Crystal	Symmetry	System	Method	Remark	Result
monoclinic LiYCl4	#12	-	rVV10	-	bulk modulus 19 GPa
trigonal ordered Hf1.5Zr0.5S	#164	-	PET-OMat-S (machine-learned potential)	-	bulk modulus 131 GPa
hexagonal CuAuSb3	#188	-	r²SCAN	-	colour CIELAB (L*) 90; colour CIELAB (a*) -1; colour CIELAB (b*) 7; colour CIELAB (C*) 7
triclinic Ga2O(PO4)	#2	-	r²SCAN	-	shear modulus 65.9 GPa; Young's modulus 164 GPa; Poisson ratio 0.25; density 4.88 g/cm³; hydrostatic bulk modulus 88.7 GPa; universal anisotropy index 1.8
orthorhombic Sc5CoIn2	#55	-	r²SCAN	-	states at the Fermi level 0.62 per eV per atom
triclinic TlAg2PtCl8	#2	-	r2SCAN+rVV10	-	states at Fermi level with spin-orbit coupling 0.26 per eV per atom
tetragonal BaFeSi4O10	#130	-	vdW-DF-cx	-	formation energy -2.7 eV/atom
tetragonal RbAg2PS4	#121	-	r2SCAN+rVV10	-	energy above hull 0.0 meV/atom; cohesive energy 3.47 eV/atom; density 4.20 g/cm³
K2FeIrO6	Fm-3m	-	r2SCAN+U	-	states at the Fermi level 0.42 per eV per atom
SrPt2Zn2	P4/nmm	-	r²SCAN	-	resistivity times mean free path along worst axis 38.4 ×10⁻¹⁶ Ω m²
wolframite-type manganese tungstate	-	T/K = 300	r2SCAN+U	-	lattice thermal conductivity (a) 5.1 W/(m K); lattice thermal conductivity (b) 3.6 W/(m K); lattice thermal conductivity (c) 7.7 W/(m K)
orthorhombic TlSrI3	#63	-	r2SCAN+rVV10	-	electron density of states mass 0.55 m_e; effective density of conduction states at 300 K 1e+19 per cm³; distance to the next conduction band 0.42 eV; hole mass 2.6 m_e; hole density of states mass 5.3 m_e; effective density of valence states at 300 K 3.1e+20 per cm³
tetragonal tin monophosphide (SnP)	#107	-	PBEsol with spin–orbit coupling	-	phonon-limited resistivity at 300 K 8 μΩ cm
trigonal Rb3NiPu2O9	#164	-	r2SCAN+U	-	energy above hull 104 meV/atom; density 7.22 g/cm³; formation energy with spin-orbit coupling -2.321 eV/atom
orthorhombic Mn3P	#63	-	r2SCAN+rVV10	not the ground state	density of states within about 0.2 eV of the Fermi level 0.625 states/eV per atom; spin polarisation near the Fermi level -12.52 %; largest spin moment on one atom 3.590 μB
Ba2CaUO6	C2/m	U vacancy	r2SCAN with HSE06 band edges	further charges may be stable	unpaired electrons (charge -6) 0.00
hexagonal Ta2Fe3Ir	#194	-	r²SCAN	-	largest spin moment within a sphere 2.63 μB; best other order less best altermagnet -181 meV per magnetic atom
hexagonal Yb5Ge3	#193	-	r²SCAN	-	sizes of spin moments (with spin-orbit coupling, Yb) 0.21 μB; net spin moment (with spin-orbit coupling) 1.11 μB per formula unit
triclinic La2Ru2Ga3	#2	-	r²SCAN	metallic, and in good metals electrons carry most of the heat	bulk over shear modulus 3.18; longitudinal sound speed 4.16 km/s; transverse sound speed 1.96 km/s; mean sound speed 2.20 km/s; Debye temperature 240 K; minimum lattice thermal conductivity 0.60 W/(m K)
cubic Sm2Nb2O7	#227	double counting: following, bands: r2scan, kelvin: 600	r2SCAN+DMFT at 600 K, paramagnetic	4f levels left out	paramagnet's gap by DMFT 0.0 eV
orthorhombic Ta4NbBi	#38	-	r²SCAN	-	density 14.99 g/cm³; mean distance to the nearest neighbour 2.861 Å; lattice constant a 3.557 Å; lattice constant b 4.640 Å; lattice constant c 13.77 Å; mean distance from Nb to its 8 nearest neighbours 2.893 Å
NiRh2Cu	P4mm	-	r²SCAN	-	nearest neighbours (Ni–Cu) 2.48 Å; nearest neighbours (Ni–Rh) 2.56 Å; nearest neighbours (Rh–Cu) 2.62 Å
NbNi	P4/mmm	-	SOGGA11	without LO-TO splitting	highest zone-center phonon frequency 207 cm-1
HgInGaTe4	I-4	-	r2SCAN+rVV10	-	distance to the next valence band 0.00 eV